DFT (r2SCAN) gives Zr2Zn2Sn (space group P-31m) a formation energy from the elements of -0.42 eV/atom.

DFT (r2SCAN) gives cubic CrN a net magnetization of 0.00 μ_B/atom.

DFT (r2SCAN) gives YRhCuSi2 (space group I-4m2) an yttrium electric field gradient (V$_{zz}$) of -0.17 ×10²¹ V/m², a η of the EFG at Y of 0.00, a rhodium electric field gradient (V$_{zz}$) of -3.22 ×10²¹ V/m², a η of the EFG at Rh of 0.00, a copper electric field gradient (V$_{zz}$) of 1.80 ×10²¹ V/m² and a η of the EFG at Cu of 0.00.

r2SCAN+rVV10 with HSE06 band edges gives S on N's site in C18H18Br2N2 (space group P21/c) (remark: Its formation energy is below zero at every Fermi level, so either the crystal takes up this defect in bulk, or a competing phase that would limit it isn't listed) a ZPL energy for electron capture by the +1 charge state of 2.78 eV, a reorganization energy for electron capture by the q = +1 defect of 0.24 eV, a mean energy of the phonons coupled to electron capture by a center of charge +1 of 76 meV, a free-to-bound emission peak (radiative electron capture, initial q = +1) of 2.54 eV and an emission linewidth at 300 K for electron capture by the +1 charge state of 0.33 eV.